| Formula | Space group | Functional | Remark | Result |
|---|---|---|---|---|
| RbFe2Se3 | Cmcm | r²SCAN | - | mean field temperature 1770 K; Curie Weiss temperature -1260 K; magnon bandwidth 276 meV; fastest magnon speed 86 km/s |
| Ag3PdF8 | R-3m, #166 | r²SCAN | - | mean field temperature 226 K; Curie Weiss temperature 134 K; magnon bandwidth 1660 meV |
| Fr2VCl5 | P4/mmm, #123 | r2SCAN+U+rVV10 | - | mean field temperature 32 K; Curie Weiss temperature -32 K; magnon bandwidth 8.2 meV; fastest magnon speed 6.2 km/s; slowest magnon speed 0.92 km/s |
| BaNiReO6 | C2, #5 | r2SCAN+U | - | mean field temperature 11 K; Curie Weiss temperature 11 K |
| FeGaCl5 | C2/c, #15 | r2SCAN+U+rVV10 | - | mean field temperature 82 K; Curie Weiss temperature -84 K; magnon bandwidth 11 meV; fastest magnon speed 7.1 km/s; slowest magnon speed 0.78 km/s |
| ScCr2Ga4 | I4/mmm, #139 | r²SCAN | With all its spins parallel, the crystal lies 169 meV per spin above this order in r2SCAN, which is far less than in the model. So its spins don't follow the model, and none of these values can be relied on | mean field temperature 1690 K; Curie Weiss temperature -1590 K; magnon bandwidth 387 meV; fastest magnon speed 120 km/s |
| Rb2MnS2 | Ibam, #72 | r²SCAN | - | mean field temperature 758 K; Curie Weiss temperature -783 K |
| Ti3MoSn2 | Cmmm, #65 | r²SCAN | - | mean field temperature 103 K; magnon bandwidth 170 meV; fastest magnon speed 27 km/s |
| NbCo2Rh | P4/mmm | r²SCAN | - | mean field temperature 574 K; Curie Weiss temperature 574 K; magnon bandwidth 586 meV |
| GaCr5S8 | Cm, #8 | r²SCAN | - | mean field temperature 182 K; magnon bandwidth 51 meV |
| FrMnMo2O8 | C2/m, #12 | r2SCAN+U | - | mean field temperature 14 K; Curie Weiss temperature -11 K |
| La3FeAlS7 | P63, #173 | r²SCAN | - | mean field temperature 338 K; Curie Weiss temperature -341 K; magnon bandwidth 45 meV; fastest magnon speed 21 km/s |